Crystal & Symmetry & Method & Mean Bader atomic volume of germanium [Å3] & Mean Bader atomic volume of arsenic [Å3] \\
\hline
GeAs & I4mm & r²SCAN & 18.0 & 22.7 \\